[optB88-vdW] monoclinic Li4YSc3Te8 (space group #12): conventional cell volume = 849.7 Å³, number of formula units Z = 2, volume per atom = 26.55 Å³
[r2SCAN0+SOC] tetragonal HfSnSi2O8 (space group #119): conventional cell volume (24 atoms) = 251.8 Å³
[r2SCAN+rVV10] wurtzite mercury(II) telluride: conventional cell volume = 139.1 Å³, number of formula units Z = 2, volume per atom = 34.78 Å³
[r2SCAN] monoclinic Ti6CN5 (space group #12): conventional cell volume = 230.2 Å³, number of formula units Z = 2
[r2SCAN+U] NaMnB2O5 (space group P-1): conventional cell volume (Z = 2) = 188.1 Å³
[r2SCAN] rhombohedral Li5HF4 (space group #166): conventional cell volume (hexagonal axes, 30 atoms) = 237.1 Å³
[PBE] trigonal La2YTiO6 (space group #156): conventional cell volume (Z = 1) = 141.2 Å³
[BLYP] perovskite MgNi3C: conventional cell volume = 57.85 Å³, number of formula units Z = 1
[r2SCAN] MgPd2 (space group C2/m): conventional cell volume (12 atoms) = 184.4 Å³
[HSE06] Ag2CdSnTe3S (space group Cm): conventional cell volume (Z = 2) = 503.7 Å³
[r2SCAN] monoclinic K3Ag2AuF6 (space group #12): conventional cell volume = 506.4 Å³, number of formula units Z = 2
[LDA] NbFeSb (space group F-43m): conventional cell volume (12 atoms) = 198.4 Å³
[r2SCAN] orthorhombic SrLaVO4 (space group #63): conventional cell volume = 376.5 Å³, number of atoms in the cell = 28
[r2SCAN] tetragonal K4GaI5 (space group #79): conventional cell volume (20 atoms) = 864.1 Å³
[r2SCAN] monoclinic MoPt2Se4STe (space group #8): conventional cell volume = 396.6 Å³, number of formula units Z = 2, volume per atom = 22.03 Å³
[r2SCAN] tetragonal Mg2CdZn2S5 (space group #119): conventional cell volume = 437.6 Å³, number of formula units Z = 2, volume per atom = 21.88 Å³